DFT results

We ran DFT (PBEsol) on trigonal Co2ZrLaSi2 (P-3m1, No. 164) ((0001) in-plane biaxial strain of -2%) and found that its minimum optical phonon frequency ω_min at the Γ point (imaginary modes negative) is 67.72 cm-1.
When cubic silver orthoarsenate (Ag3AsO4) (P-43n, No. 218) ((001) in-plane biaxial strain of +3%) is calculated with DFT (PBEsol), the minimum optical phonon frequency ω_min at the Γ point (imaginary modes negative) is -41.11 cm-1.
When monoclinic W2ZrS5Se (Cm, No. 8) is calculated with rVV10, the minimum optical phonon frequency ω_min at the Γ point (imaginary modes negative) is 51.50 cm-1.
We ran r2SCAN meta-GGA on tetragonal RuIrLa4Ca4 (I4/mmm, No. 139) ((001) in-plane biaxial strain of -1%) and found that its minimum optical phonon frequency ω_min at the Γ point (imaginary modes negative) is -43.34 cm-1.
When 3R-indium zinc sulfide ((0001)-plane biaxial strain: +1.5%, cell clamped out of plane) is calculated with r²SCAN+D3(BJ), the minimum optical phonon frequency ω_min at the Γ point (imaginary modes negative) is 34.39 cm-1.
We ran HSE06 hybrid DFT on orthorhombic ZnCaSrAs2 (Cmc2_1, No. 36) ((100) in-plane biaxial strain of +1.6%) and found that its minimum optical phonon frequency ω_min at the Γ point (imaginary modes negative) is 77.56 cm-1.
When CdSn4Se4Te (Imm2) (on the lattice of CdZn4Se4Te) is calculated with DFT (PBEsol), the minimum optical phonon frequency ω_min at the Γ point (imaginary modes negative) is -117.4 cm-1.
We ran DFT (PBEsol) on monoclinic PbIn2 (C2/m, No. 12) and found that its minimum optical phonon frequency ω_min at the Γ point (imaginary modes negative) is 40.08 cm-1.